Computed values

PET-OMat-S (machine-learned potential) gives hexagonal ordered W0.4Mo0.6N (space group P-6m2, hexagonal) a formation enthalpy of -0.33 eV atom⁻¹. HSE06 predicts that tetragonal InAg2F6 (space group P42/mnm, tetragonal) has a formation enthalpy of -1.77 eV atom⁻¹. r2SCAN gives triclinic Rh3Ra2O8 (space group P-1, triclinic) a formation enthalpy of -1.55 eV atom⁻¹. LDA predicts that monoclinic LuSbI6 (space group C2, monoclinic) (remark: doubtful: it includes the strain energy of another functional's geometry) has a formation enthalpy of -1.20 eV atom⁻¹.